Simulation summary

At the HSEsol level, Ba₂SrWO₆ [R3̄] shows an enthalpy of formation of -2.87 eV/atom. According to GGA-PBEsol, Sc2Cd6SnC [R-3m] has an enthalpy of formation of -0.19 eV/atom. At the PW91 level, rock-salt zirconium carbide [Fm3̄m] (P = 4 GPa) shows a DOS near EF (about ±0.2 eV) of 0.149 states/eV per atom. According to r2SCAN meta-GGA, NaInS2 [R-3m] has a crystal density of 3.99 g/cm³, a signed distance to the hull of all other phases (positive above) of -72 meV per atom and a cohesive energy of the solid of 3.45 eV/atom.